Crystal; Space group; Theory; Remark; Result
Al2Ru3Si3; P-1; r2SCAN+SOC; The undoped crystal's own electrons and holes change the coefficient by 10 μV/K or more up to 10¹⁸ per cm³ at 300 K, up to 10¹⁹ at 600 K and up to 10²⁰ at 900 K, and the second set's often at heavier doping and lower temperature too. Those values hang on the gap, and on giving electrons and holes the same relaxation time. HSE06 gives these bands a gap of 0.60 eV; "relaxation-time-normalized electrical conductivity of the undoped crystal along its most conductive axis at 300 K 0.083 ×10¹⁸ per Ω m s; relaxation-time-normalized electrical conductivity of the undoped crystal along its most conductive axis at 600 K 1.4 ×10¹⁸ per Ω m s; relaxation-time-normalized electrical conductivity of the undoped crystal along its most conductive axis at 900 K 4.2 ×10¹⁸ per Ω m s; undoped electrical conductivity normalised by relaxation time τ (second principal axis, 300 K) 0.023 ×10¹⁸ per Ω m s; undoped electrical conductivity normalised by relaxation time τ (second principal axis, 600 K) 0.57 ×10¹⁸ per Ω m s; undoped electrical conductivity normalised by relaxation time τ (second principal axis, 900 K) 2.4 ×10¹⁸ per Ω m s"
Sr2Bi2O2Te3; C2/m; HSE06+SOC; -; σ/τ (undoped, 900 K) 0.075 ×10¹⁸ per Ω m s
Y2Se2S; Cmcm; HSE06+SOC; -; "a-axis electrical conductivity per relaxation time σ/τ of the undoped material at 600 K 1.4e-05 ×10¹⁸ per Ω m s; a-axis electrical conductivity per relaxation time σ/τ of the undoped material at 900 K 0.0016 ×10¹⁸ per Ω m s; undoped electrical conductivity over relaxation time along the b axis at 600 K 1.1e-05 ×10¹⁸ per Ω m s; undoped electrical conductivity over relaxation time along the b axis at 900 K 0.0012 ×10¹⁸ per Ω m s; intrinsic c-axis conductivity normalised by the relaxation time τ at 600 K 1.8e-05 ×10¹⁸ per Ω m s; intrinsic c-axis conductivity normalised by the relaxation time τ at 900 K 0.0019 ×10¹⁸ per Ω m s"
cubic AlSb; -; HSE06+SOC; -; σ/τ (undoped, 900 K) 0.00083 ×10¹⁸ per Ω m s
Bi2CaBa2; Cmc2_1; r2SCAN+SOC; The undoped crystal's own electrons and holes change the coefficient by 10 μV/K or more up to 10¹⁸ per cm³ at 900 K, and the second set's often at heavier doping and lower temperature too. Those values hang on the gap, and on giving electrons and holes the same relaxation time. r2SCAN usually makes a gap too narrow; "σ/τ (undoped, 600 K) 0.0013 ×10¹⁸ per Ω m s; σ/τ (undoped, 900 K) 0.033 ×10¹⁸ per Ω m s"
half-Heusler BiNiHo; -; r2SCAN+SOC; The undoped crystal's own electrons and holes change the coefficient by 10 μV/K or more up to 10¹⁸ per cm³ at 300 K, up to 10¹⁹ at 600 K and up to 10²⁰ at 900 K, and the second set's often at heavier doping and lower temperature too. Those values, of which some even have their sign reversed, hang on the gap, and on giving electrons and holes the same relaxation time. In the DFT code and without spin-orbit coupling, HSE06 gives these bands a gap of 0.30 eV; "σ/τ (undoped, 300 K) 0.042 ×10¹⁸ per Ω m s; σ/τ (undoped, 600 K) 1.1 ×10¹⁸ per Ω m s; σ/τ (undoped, 900 K) 4.0 ×10¹⁸ per Ω m s"
Cu2La2O2SeS; P4mm; r2SCAN+SOC; -; σ/τ (undoped, 900 K) 7.4e-05 ×10¹⁸ per Ω m s
ErAgGe; P-62m; HSE; -; "σ/τ (undoped, 300 K) 37 ×10¹⁸ per Ω m s; σ/τ (undoped, 600 K) 40 ×10¹⁸ per Ω m s; σ/τ (undoped, 900 K) 44 ×10¹⁸ per Ω m s"
InCl; Cmcm; r2SCAN+SOC; -; "a-axis electrical conductivity per relaxation time σ/τ of the undoped material at 600 K 0.00011 ×10¹⁸ per Ω m s; a-axis electrical conductivity per relaxation time σ/τ of the undoped material at 900 K 0.0081 ×10¹⁸ per Ω m s; undoped electrical conductivity over relaxation time along the b axis at 600 K 5e-05 ×10¹⁸ per Ω m s; undoped electrical conductivity over relaxation time along the b axis at 900 K 0.0037 ×10¹⁸ per Ω m s; intrinsic c-axis conductivity normalised by the relaxation time τ at 600 K 0.00014 ×10¹⁸ per Ω m s; intrinsic c-axis conductivity normalised by the relaxation time τ at 900 K 0.011 ×10¹⁸ per Ω m s"
Ta3S5; P1; r2SCAN+SOC; The undoped crystal's own electrons and holes change the coefficient by 10 μV/K or more up to 10²⁰ per cm³ at 300 K, up to 10²⁰ at 600 K and up to 10²⁰ at 900 K, and the second set's often at heavier doping and lower temperature too. Those values hang on the overlap, and on giving electrons and holes the same relaxation time. r2SCAN can close a real gap. HSE06 gives these bands no gap; "relaxation-time-normalized electrical conductivity of the undoped crystal along its most conductive axis at 300 K 6.0 ×10¹⁸ per Ω m s; relaxation-time-normalized electrical conductivity of the undoped crystal along its most conductive axis at 600 K 11 ×10¹⁸ per Ω m s; relaxation-time-normalized electrical conductivity of the undoped crystal along its most conductive axis at 900 K 17 ×10¹⁸ per Ω m s; undoped electrical conductivity normalised by relaxation time τ (second principal axis, 300 K) 4.9 ×10¹⁸ per Ω m s; undoped electrical conductivity normalised by relaxation time τ (second principal axis, 600 K) 8.0 ×10¹⁸ per Ω m s; undoped electrical conductivity normalised by relaxation time τ (second principal axis, 900 K) 11 ×10¹⁸ per Ω m s"
SnNaP; P6_3mc; r2SCAN+SOC; The undoped crystal's own electrons and holes change the coefficient by 10 μV/K or more up to 10¹⁹ per cm³ at 900 K, and the second set's often at heavier doping and lower temperature too. Those values hang on the gap, and on giving electrons and holes the same relaxation time. r2SCAN usually makes a gap too narrow. HSE06 gives these bands a gap of 1.04 eV; "a-axis electrical conductivity per relaxation time σ/τ of the undoped material at 600 K 0.0038 ×10¹⁸ per Ω m s; a-axis electrical conductivity per relaxation time σ/τ of the undoped material at 900 K 0.096 ×10¹⁸ per Ω m s; intrinsic c-axis conductivity normalised by the relaxation time τ at 600 K 0.0069 ×10¹⁸ per Ω m s; intrinsic c-axis conductivity normalised by the relaxation time τ at 900 K 0.17 ×10¹⁸ per Ω m s"
PbSb2Te4; R-3m; HSE06+SOC; -; "σ/τ (undoped, 300 K) 0.046 ×10¹⁸ per Ω m s; σ/τ (undoped, 600 K) 0.49 ×10¹⁸ per Ω m s; σ/τ (undoped, 900 K) 1.7 ×10¹⁸ per Ω m s"
Mg2SrAs2; P-3m1; HSE06+SOC; -; σ/τ (undoped, 900 K) 0.00012 ×10¹⁸ per Ω m s
HgCuAgGeSe4; I-4; r2SCAN+SOC; The undoped crystal's own electrons and holes change the coefficient by 10 μV/K or more up to 10¹⁹ per cm³ at 300 K, up to 10²⁰ at 600 K and up to 10²⁰ at 900 K, and the second set's often at heavier doping and lower temperature too. Those values, of which some even have their sign reversed, hang on the gap, and on giving electrons and holes the same relaxation time. r2SCAN can close a real gap; "σ/τ (undoped, 300 K) 0.68 ×10¹⁸ per Ω m s; σ/τ (undoped, 600 K) 2.0 ×10¹⁸ per Ω m s; σ/τ (undoped, 900 K) 4.1 ×10¹⁸ per Ω m s"
Sc2Ba3S6; I4/mmm; r2SCAN+SOC; -; σ/τ (undoped, 900 K) 0.0014 ×10¹⁸ per Ω m s
Zn4CdSe4S; Imm2; r2SCAN+SOC; -; "a-axis electrical conductivity per relaxation time σ/τ of the undoped material at 900 K 0.00017 ×10¹⁸ per Ω m s; undoped electrical conductivity over relaxation time along the b axis at 900 K 0.00016 ×10¹⁸ per Ω m s; intrinsic c-axis conductivity normalised by the relaxation time τ at 900 K 0.00016 ×10¹⁸ per Ω m s"